DFT results

tetragonal In₈Ag₇Cs₁₆BrCl₄₈ (I4/mmm); HSEsol; unit-cell volume 4595 Å³; number of atoms in the cell 160; volume per atom 28.72 Å³
C15 Al₂Yb; r2SCAN+rVV10; unit-cell volume 474.7 Å³; number of atoms in the cell 24; volume per atom 19.78 Å³
rhombohedral In₄ZnN₄S (R3m); PET-OMat-S (machine-learned potential); unit-cell volume (hexagonal axes, 30 atoms) 504.7 Å³; volume per atom 16.82 Å³
tetragonal lithium silver niobium sulfide LiAg₂NbS₄ (P4̄2m); PBEsol; unit-cell volume (Z = 1) 210.2 Å³